DFT results

Formula & Symmetry & Method & Electric field gradient V$_{zz}$ at Na [×10²¹ V/m²] & Asymmetry parameter η of the Na EFG tensor & Magnitude of the Na quadrupole coupling constant [MHz] & Maximum sodium nuclear quadrupole resonance (NQR) frequency [MHz] & Electric field gradient V$_{zz}$ at Zn [×10²¹ V/m²] & Asymmetry parameter η of the Zn EFG tensor \\
\hline
Na$_{2}$ZnNiF$_{6}$ & P2$_{1}$/c & r2SCAN+U & -0.63 & 0.48 & 1.58 & 0.818 & -0.42 & 0.84 \\